{"compound": "Hg₃SiS₂F₆", "space_group": "#164", "method": "vdW-DF-cx", "unit-cell volume [Å³]": 214.8, "number of formula units Z": 1, "volume per atom [Å³]": 17.90}
{"compound": "lanthanum chromium oxide (LaCrO₃)", "space_group": "#62", "method": "r²SCAN+U", "unit-cell volume [Å³]": 235.8, "number of formula units Z": 4}
{"compound": "SrHg5P4", "space_group": "P-3m1", "method": "GGA-PBEsol", "unit-cell volume [Å³]": 226.1, "number of atoms in the cell": 10}
{"compound": "CuLaTe₂", "space_group": "#14", "method": "r²SCAN+rVV10", "unit-cell volume [Å³]": 460.5, "number of formula units Z": 4}